DFT results

r²SCAN with HSE06 band edges run on B3 aluminium phosphide, P monovacancy finished: emission bandwidth at 300 K for hole capture by a center of charge 0 = 0.35 eV